Calculations on HfZr₂Sb₃ (space group Cmcm, No. 63) with r²SCAN yield a θ_CW of 6.7 K.

With r²SCAN, we obtain for Ni2PaRuO8 (space group Cmmm) a θ_CW of -76 K.